DFT results

Compound	Symmetry	Case	Functional	Result
hcp Li	P63/mmc	-	DFT (r2SCAN)	(ρλ)_ab 9.650 10⁻¹⁶ Ω m²; ρ_0 × λ (∥ c) 10.09 10⁻¹⁶ Ω m²
hexagonal lutecium (Lu)	P6₃/mmc	biaxially strained by +3% in the (0001) plane, cell otherwise fixed	DFT (r2SCAN)	(ρλ)_ab 15.96 10⁻¹⁶ Ω m²; ρ_0 × λ (∥ c) 6.348 10⁻¹⁶ Ω m²; E_strained − E_unstrained 19.42 meV per atom; half-trace of the in-plane stress tensor (compression negative) 3.352 GPa
β-elemental tin	-	-1% (001) biaxial strain	DFT-PBEsol	(ρλ)_ab 7.868 10⁻¹⁶ Ω m²; ρ_0 × λ (∥ c) 9.216 10⁻¹⁶ Ω m²; E_strained − E_unstrained 2.071 meV per atom; half-trace of the in-plane stress tensor (compression negative) -1.349 GPa
gamma-molybdenum monocarbide	-	-	DFT-PBEsol	(ρλ)_ab 15.14 10⁻¹⁶ Ω m²; ρ_0 × λ (∥ c) 18.34 10⁻¹⁶ Ω m²
face-centered cubic aluminium	-	uniaxially strained by +2% along [001]	DFT (r2SCAN)	(ρλ)_ab 5.487 10⁻¹⁶ Ω m²; ρ_0 × λ (∥ c) 5.162 10⁻¹⁶ Ω m²; E_strained − E_unstrained 2.098 meV per atom; σ (uniaxial, tension positive) 1.859 GPa
merenskyite (palladium ditelluride)	-	-	DFT (r2SCAN)	(ρλ)_ab 13.27 10⁻¹⁶ Ω m²; ρ_0 × λ (∥ c) 15.45 10⁻¹⁶ Ω m²
rhombohedral Pt1 Ru5	R32	-	DFT-PBEsol	(ρλ)_ab 9.114 10⁻¹⁶ Ω m²; ρ_0 × λ (∥ c) 5.466 10⁻¹⁶ Ω m²; Poisson's ratio (Hill) 0.270; longitudinal sound velocity v_l (polycrystalline) 6.408 km s⁻¹; transverse elastic wave velocity in the polycrystal 3.595 km s⁻¹; Debye temperature from elastic constants 499.4 K
HfZrCO	P3m1	on the lattice of HfZrCN	DFT-PBEsol	(ρλ)_ab 33.23 10⁻¹⁶ Ω m²; ρ_0 × λ (∥ c) 12.56 10⁻¹⁶ Ω m²
Hf2CN	R-3m	-	DFT (r2SCAN)	(ρλ)_ab 10.10 10⁻¹⁶ Ω m²; ρ_0 × λ (∥ c) 10.74 10⁻¹⁶ Ω m²
trigonal C2 Hf1 N1 Zr2	P3m1	-	DFT (r2SCAN)	(ρλ)_ab 13.64 10⁻¹⁶ Ω m²; ρ_0 × λ (∥ c) 27.50 10⁻¹⁶ Ω m²; Poisson's ratio (Hill) 0.195; longitudinal sound velocity v_l (polycrystalline) 7.503 km s⁻¹; transverse elastic wave velocity in the polycrystal 4.618 km s⁻¹; Debye temperature from elastic constants 652.1 K
hexagonal niobium diboride	-	-	DFT (r2SCAN)	(ρλ)_ab 6.032 10⁻¹⁶ Ω m²; ρ_0 × λ (∥ c) 6.009 10⁻¹⁶ Ω m²
L12 PtCu₃	-	+0.75% (111) biaxial strain	DFT (r2SCAN)	(ρλ)_ab 9.309 10⁻¹⁶ Ω m²; ρ_0 × λ (∥ c) 8.088 10⁻¹⁶ Ω m²; E_strained − E_unstrained 1.304 meV per atom; half-trace of the in-plane stress tensor (compression negative) 2.228 GPa
tetragonal Al2 Cu1 Pt1	P4/mmm	-	DFT (r2SCAN)	(ρλ)_ab 10.19 10⁻¹⁶ Ω m²; ρ_0 × λ (∥ c) 9.159 10⁻¹⁶ Ω m²
tetragonal Rb1 Se2	I4/mmm	-	DFT (r2SCAN)	(ρλ)_ab 36.06 10⁻¹⁶ Ω m²; ρ_0 × λ (∥ c) 10.56 10⁻¹⁶ Ω m²
kotulskite (PdTe)	P63/mmc	at 3 GPa	DFT-PBEsol	(ρλ)_ab 11.38 10⁻¹⁶ Ω m²; ρ_0 × λ (∥ c) 6.788 10⁻¹⁶ Ω m²
hcp Zn	P63/mmc	at 10 GPa	DFT-PBEsol	(ρλ)_ab 11.51 10⁻¹⁶ Ω m²; ρ_0 × λ (∥ c) 7.410 10⁻¹⁶ Ω m²
RuIr	P4/mmm	-	DFT (r2SCAN)	(ρλ)_ab 3.896 10⁻¹⁶ Ω m²; ρ_0 × λ (∥ c) 4.071 10⁻¹⁶ Ω m²
rhombohedral C1 Hf1 Zr1	R3m	cell parameters taken from HfTiC	DFT-PBEsol	(ρλ)_ab 13.34 10⁻¹⁶ Ω m²; ρ_0 × λ (∥ c) 18.77 10⁻¹⁶ Ω m²
hexagonal tantalum(III) nitride (TaN)	P6₃mc	-	DFT-PBEsol	(ρλ)_ab 32.56 10⁻¹⁶ Ω m²; ρ_0 × λ (∥ c) 35.37 10⁻¹⁶ Ω m²; total energy with respect to the WC structure type 449.5 meV per atom
beta-brass (CuZn)	Pm-3m	+1% biaxial strain in the (111) plane	DFT (r2SCAN)	(ρλ)_ab 7.098 10⁻¹⁶ Ω m²; ρ_0 × λ (∥ c) 7.037 10⁻¹⁶ Ω m²
tetragonal Ag1 Cu1 Ru1 Ti1	I-4m2	-	DFT-PBEsol	(ρλ)_ab 33.45 10⁻¹⁶ Ω m²; ρ_0 × λ (∥ c) 20.05 10⁻¹⁶ Ω m²; Poisson's ratio (Hill) 0.356
AuGa2	Fm-3m	+1.2% uniaxial strain along [001]	DFT-PBEsol	(ρλ)_ab 10.47 10⁻¹⁶ Ω m²; ρ_0 × λ (∥ c) 9.739 10⁻¹⁶ Ω m²; E_strained − E_unstrained 0.078 meV per atom; σ (uniaxial, tension positive) 0.230 GPa
MoP	P-6m2	-	DFT-PBE	(ρλ)_ab 12.76 10⁻¹⁶ Ω m²; ρ_0 × λ (∥ c) 9.113 10⁻¹⁶ Ω m²
trigonal Cu1 Ni1 Sn1	P3m1	-	DFT-PBEsol	(ρλ)_ab 8.006 10⁻¹⁶ Ω m²; ρ_0 × λ (∥ c) 8.827 10⁻¹⁶ Ω m²